Compound	Symmetry	Method	Volume [Å³/atom]
HgH2F5	P1	r2SCAN+rVV10	11.7